We ran DFT (r2SCAN) on LaYAl3 in Cmcm, #63 and found that its energy above hull is 48 meV/atom, its cohesive energy is 4.25 eV/atom, its states at Fermi level is 0.53 per eV per atom, its unenhanced Sommerfeld coefficient is 6.25 mJ/(mol K²) and its density is 3.99 g/cm³.
We ran DFT (r2SCAN) on BaCu9Si4 in I4/mcm, #140 and found that its isochoric heat capacity (50 K) is 77 J/(mol K), its isochoric heat capacity (100 K) is 199 J/(mol K), its isochoric heat capacity (200 K) is 295 J/(mol K), its isochoric heat capacity (298 K) is 323 J/(mol K), its isochoric heat capacity (600 K) is 343 J/(mol K) and its isochoric heat capacity (1000 K) is 347 J/(mol K).
When TiP-type ZrAs is calculated with DFT (r2SCAN), the vibrational entropy (50 K) is 4.6 J/(mol K), the vibrational entropy (100 K) is 19.0 J/(mol K), the vibrational entropy (200 K) is 45.0 J/(mol K), the vibrational entropy (298 K) is 63.2 J/(mol K), the vibrational entropy (600 K) is 96.8 J/(mol K) and the vibrational entropy (1000 K) is 122.0 J/(mol K).
We ran r2SCAN+rVV10 on MgZnSe2 in P-4m2, #115 and found that its volume at 300 K is 24.38 Å³/atom, its density at 300 K is 4.22 g/cm³, its static bulk modulus is 58 GPa, its bulk modulus at 0 K is 58 GPa, its bulk modulus at 300 K is 57 GPa and its heat capacity at constant pressure at 300 K is 93.2 J/(mol K).
We ran PBEsol+DMFT on PtNi6Zn2 in C2/m and found that its electronic heat capacity coefficient γ is 83.070 mJ/(mol K²).
We ran DFT (r2SCAN) on LaMoPO in P4/nmm, #129 and found that its energy above hull is 20 meV/atom, its cohesive energy is 6.00 eV/atom, its states at Fermi level is 0.31 per eV per atom, its unenhanced Sommerfeld coefficient is 2.92 mJ/(mol K²) and its density is 6.49 g/cm³.
When KGd2CuS4 in Cmcm, #63 is calculated with DFT (r2SCAN), the vibrational entropy (50 K) is 29.6 J/(mol K), the vibrational entropy (100 K) is 93.6 J/(mol K), the vibrational entropy (200 K) is 198.4 J/(mol K), the vibrational entropy (298 K) is 270.4 J/(mol K), the vibrational entropy (600 K) is 404.8 J/(mol K) and the vibrational entropy (1000 K) is 505.6 J/(mol K).
We ran r2SCAN+rVV10 on non-crystalline silicon-nitrogen-hydrogen (38 at.% Si, 27 at.% N and 35 at.% H, 2.098 g/cm3) (remark: a learned potential made the glass) and found that its vibrational entropy at 300 K is 1.27 k_B per atom and its zero-point energy is 143 meV/atom.
When Y6As3P2S in C2/m is calculated with DFT (r2SCAN), the energy above hull is 8 meV/atom, the cohesive energy is 5.53 eV/atom, the states at Fermi level is 0.16 per eV per atom, the unenhanced Sommerfeld coefficient is 4.6 mJ/(mol K²) and the density is 5.02 g/cm³.
When Nb7Ir6 in R-3m, #166 is calculated with DFT (r2SCAN), the energy above hull is 31 meV/atom, the cohesive energy is 7.29 eV/atom, the states at Fermi level is 0.81 per eV per atom, the unenhanced Sommerfeld coefficient is 25.0 mJ/(mol K²), the density is 13.99 g/cm³ and the formation energy with spin-orbit coupling is -0.552 eV/atom.
When BaSrGaGeN in P21/m, #11 is calculated with r2SCAN+rVV10, the vibrational entropy (50 K) is 23.0 J/(mol K), the vibrational entropy (100 K) is 67.0 J/(mol K), the vibrational entropy (200 K) is 133.0 J/(mol K), the vibrational entropy (298 K) is 177.5 J/(mol K), the vibrational entropy (600 K) is 261.0 J/(mol K) and the vibrational entropy (1000 K) is 324.0 J/(mol K).
When V2P5O16 in P2/c, #13 is calculated with r2SCAN+U, the energy above hull is 3 meV/atom, the states at Fermi level is 0.16 per eV per atom, the unenhanced Sommerfeld coefficient is 8.5 mJ/(mol K²) and the density is 2.67 g/cm³.
When HfTi3C2As2 in P3m1 is calculated with DFT (r2SCAN), the energy above hull is 39 meV/atom, the cohesive energy is 6.18 eV/atom, the states at Fermi level is 0.68 per eV per atom, the unenhanced Sommerfeld coefficient is 12.72 mJ/(mol K²), the density is 7.39 g/cm³ and the formation energy with spin-orbit coupling is -1.011 eV/atom.
When Nb2RuIr3 in P2/m, #10 is calculated with PBEsol+DMFT, the electronic heat capacity coefficient γ is 6.786 mJ/(mol K²).
We ran DFT (r2SCAN) on C14 FeBe2 in P63/mmc and found that its vibrational entropy (50 K) is 0.6 J/(mol K), its vibrational entropy (100 K) is 5.1 J/(mol K), its vibrational entropy (200 K) is 22.2 J/(mol K), its vibrational entropy (298 K) is 39.9 J/(mol K), its vibrational entropy (600 K) is 81.9 J/(mol K) and its vibrational entropy (1000 K) is 117.6 J/(mol K).
When MgCoGe2 in Cmcm, #63 is calculated with DFT (r2SCAN), the energy above hull is 63 meV/atom, the cohesive energy is 3.67 eV/atom, the states at Fermi level is 0.33 per eV per atom, the unenhanced Sommerfeld coefficient is 3.16 mJ/(mol K²) and the density is 6.30 g/cm³.
We ran DFT (r2SCAN) on MgRuSi in P4/nmm, #129 and found that its energy above hull is 11 meV/atom, its cohesive energy is 4.73 eV/atom, its states at Fermi level is 0.39 per eV per atom, its unenhanced Sommerfeld coefficient is 2.76 mJ/(mol K²) and its density is 5.10 g/cm³.
When Y2FeC2 in C2/m, #12 is calculated with PBEsol+DMFT, the electronic heat capacity coefficient γ is 22.430 mJ/(mol K²).
We ran PBEsol+DMFT on ScIrCoGe in F-43m, #216 (at a pressure of 5 GPa) and found that its electronic heat capacity coefficient γ is 30.156 mJ/(mol K²).
When Ca2Nb2O7 in Cc, #9 is calculated with a learned potential, harmonic, on a structure that the potential relaxed and DFT didn't, the ratio of the lowest phonon gap's upper edge to its lower (1 if there is no gap) by a learned potential is 1.05, the zero-point energy by a learned potential is 65.1 meV per atom and the vibrational entropy at 298 K by a learned potential is 219 J/(mol K). When Ca2Nb2O7 (phase not stated) is measured, the standard entropy is 212.4 J/(mol K) (298.15 K, low-temperature heat capacity).
We ran DFT (r2SCAN) on Yb4OCl6 in P63mc and found that its vibrational entropy (50 K) is 68 J/(mol K), its vibrational entropy (100 K) is 170 J/(mol K), its vibrational entropy (200 K) is 322 J/(mol K), its vibrational entropy (298 K) is 422 J/(mol K), its vibrational entropy (600 K) is 607 J/(mol K) and its vibrational entropy (1000 K) is 746 J/(mol K).
We ran r2SCAN+rVV10 on Fr2NaMnAs2 in Ibam, #72 and found that its energy above hull is 9 meV/atom, its states at Fermi level is 0.20 per eV per atom, its unenhanced Sommerfeld coefficient is 2.88 mJ/(mol K²), its density is 5.84 g/cm³ and its formation energy with spin-orbit coupling is -0.575 eV/atom.
We ran PBEsol+DMFT on ZrRuCu2 in P4/mmm and found that its electronic heat capacity coefficient γ is 1.560 mJ/(mol K²).
We ran DFT (r2SCAN) on AgTeO3 in P21/m and found that its vibrational entropy (50 K) is 22.5 J/(mol K), its vibrational entropy (100 K) is 50.5 J/(mol K), its vibrational entropy (200 K) is 97.5 J/(mol K), its vibrational entropy (298 K) is 134.5 J/(mol K), its vibrational entropy (600 K) is 211.0 J/(mol K) and its vibrational entropy (1000 K) is 272.5 J/(mol K).